ordered In₀.₁₂₅Ga₀.₈₇₅Sb (space group F4̄3m), interstitial B atom (Bᵢ)
functional: r2SCAN+rVV10
binding energy of one added B atom: -3.67 eV
volume that one added B atom takes up: 31.0 Å³